First-principles data

| crystal | symmetry | system | theory | percentage ratio of third-order to harmonic forces under classical thermal sampling | percent of heat-carrying phonon scattering due to four-phonon processes | coherence contribution to lattice thermal conductivity in percent |
|---|---|---|---|---|---|---|
| CaGeSe2 | Pmn21, orthorhombic | temperature: 300 K | r2SCAN+rVV10 | 22 | 23 | 17 |
| iridarsenite (IrAs2) | P21/c | at 600 K | DFT-r2SCAN | 16 | 4 | 1 |
| B1 calcium selenide | - | temperature: 600 K | r2SCAN+rVV10 | 24 | 22 | 1 |
| SrMnTeO6 | P312, trigonal | temperature: 600 K | r2SCAN+U | 19 | 10 | 6 |
| BeSiAsP | I212121, orthorhombic | temperature: 300 K | DFT-r2SCAN | 14 | 7 | 0.00 |